Formula & Symmetry & Method & Magnetization M [μB per atom] \\
\hline
rhombohedral TlAcTe₂ & No. 160 & r²SCAN+rVV10 & 0.00 \\
orthorhombic TlMnO₃ & No. 62 & DFT-r2SCAN & 0.78 \\